DFT results

Calculations on Na₂AgAsSe₄ [#82] with HSE06 yield a unit cell volume of 430.5 Å³, a number of formula units Z of 2 and a volume per atom of 26.91 Å³.
With PBEsol, we obtain for Al₃GaN₃P [#6] a unit cell volume of 101.5 Å³ and a number of formula units Z of 1.
With SevenNet-l3i5 (machine-learned potential), we obtain for Cd2HgZn2Se5 [R3m] a unit cell volume (hexagonal axes) of 826.4 Å³, a number of formula units Z of 3 and a volume per atom of 27.55 Å³.
Calculations on BeSc₂P₂Te [#187] with PET-OMat-S (machine-learned potential) yield a unit cell volume (6 atoms) of 145.2 Å³.
Calculations on CaLaPd₂Si₄ [#38] with PBEsol yield a unit cell volume (16 atoms) of 299.7 Å³ and a volume per atom of 18.73 Å³.
Calculations on NaLi₂MoO₄ [#121] with r2SCAN yield a unit cell volume (16 atoms) of 183.9 Å³.
With PBEsol, we obtain for Mg₃S₂Se [#156] a unit cell volume (6 atoms) of 142.1 Å³.
Calculations on Li₂IrBr₂Cl₄ [#2] with optPBE-vdW yield a unit cell volume (9 atoms) of 204.3 Å³.
Calculations on Y3Cu5 [Cmcm] with r2SCAN yield a unit cell volume of 600.0 Å³, a number of atoms in the cell of 32 and a volume per atom of 18.75 Å³.
With PBE, we obtain for MgCdSe₂ [#156] a unit cell volume of 113.3 Å³ and a number of formula units Z of 1.
Calculations on MgZnS₂ [#115] with PET-OMat-S (machine-learned potential) yield a unit cell volume of 86.57 Å³ and a number of formula units Z of 1.
With r2SCAN, we obtain for Zr4CuAl7 [R-3m] a unit cell volume (hexagonal axes, Z = 3) of 620.6 Å³.